Simulation summary

Compound & Symmetry & Functional & Density [g/cm³] & Energy above competing phases [meV/atom] \\
\hline
NiSn$_{2}$O$_{5}$ & Cmcm, orthorhombic & r²SCAN+U+rVV10 & 6.10 & 120 \\